DFT results

HSE06+D3 gives ordered BaMg1.5Cd0.5As2 (P-4m2) a theoretical band gap of 1.06 eV. HSE06 gives F7O5V4 (P1) a theoretical band gap of 2.77 eV. PBEsol+DMFT predicts that HfPt2Ni (P4/mmm) has a theoretical band gap of 0.00 eV. r2SCAN+rVV10 predicts that Ni5SiTe2 (I4/mmm) has a theoretical band gap of 0.00 eV.